DFT results

According to r²SCAN+U, KFeOF₂ (space group Cm, monoclinic) has a volume of the conventional unit cell of 386.1 Å³ and a number of formula units Z of 6.
According to r2SCAN, BaPt4Al4 (space group P4/nmm) has a unit cell volume (Z = 2) of 327.8 Å³ and a volume per atom of 18.21 Å³.